Task: estimate the r2SCAN+rVV10 result for CeLa3Se8Tl4 [R-3m].
Answer: cerium site moment 1.02 Bohr magnetons

Task: estimate the r2SCAN+rVV10 result for Cl6MgNaTl [P-31c].
Answer: formation energy relative to the convex hull 0.0 meV atom⁻¹, cohesive energy (E_coh) 3.11 eV per atom, ρ 3.48 g/cm3 and ΔHf (incl. SOC) -1.634 eV per atom

Q: What does r2SCAN give for AuCa2Ge4Pt3 [P-4m2]?
A: The theoretical fundamental gap including spin–orbit effects is 0.00 eV.

Q: What does r2SCAN give for B3FO7Sn3 [Pna21]?
A: The electron effective mass for density of states calculations is 2.1 m₀, the effective density of states for electrons at T = 300 K is 7.6e+19 cm⁻³, the E_CB2 − E_CB1 is 0.00 eV, the mh is 2.6 m₀, the mdh* is 3.4 m₀ and the NV (300 K) is 1.5e+20 cm⁻³.

Task: estimate the r2SCAN+rVV10 result for neptunium trisulfide [P21/m].
Answer: bulk-to-shear modulus ratio 1.86, longitudinal sound velocity vL 3.23 km s⁻¹, shear wave velocity 1.81 km s⁻¹, average sound velocity 2.01 km s⁻¹, ΘD 209 K and minimum phonon thermal conductivity 0.46 W/mK

Q: What does r2SCAN give for a (110)-oriented Al20LaV2 surface [Fd-3m] (terminated by a half-occupied layer of VAl, with 2 Al beneath)?
A: The outward relaxation of surface V atoms relative to the slab center is -0.17 angstrom and the outward relaxation of surface Al atoms relative to the slab center is -0.29 angstrom.

Task: estimate the HSE06 result for Ba2AgCu [R3m].
Answer: average DOS within approximately ±0.2 eV of the Fermi level 0.593 states/eV per atom and average electron speed at the Fermi level 4.367 10⁵ m/s

Task: estimate the r2SCAN result for AuCsH3K [P63/mmc].
Answer: Bader volume averaged over Cs sites 39.4 Å^3, Bader volume averaged over K sites 23.4 Å^3, Bader volume averaged over Au sites 35.2 Å^3 and Bader volume averaged over H sites 12.5 Å^3

Task: estimate the r2SCAN result for Mg2NiAu [P4/mmm] (remark: metallic, and in good metals electrons carry most of the heat).
Answer: bulk-to-shear modulus ratio 2.45, longitudinal sound velocity vL 4.20 km s⁻¹, shear wave velocity 2.16 km s⁻¹, average sound velocity 2.42 km s⁻¹, ΘD 288 K and minimum phonon thermal conductivity 0.76 W/mK

Task: estimate the r2SCAN+rVV10 result for In5S12Y3 [P21/m].
Answer: formation energy E_f of the most favorable swap defect between two different elements 0.76 eV

Q: What does r2SCAN give for F9Mg2Tl3Zn [P-3m1]?
A: The magnitude of the Zn quadrupole coupling constant is 0.295 MHz and the highest pure quadrupole resonance frequency of zinc is 0.089 MHz.

Task: estimate the rVV10 result for MoSe3TeZr [P3m1] ((0001) plane strained biaxially by -1%).
Answer: min. optical phonon freq. at Γ (imag. as negative) 18.29 cm^-1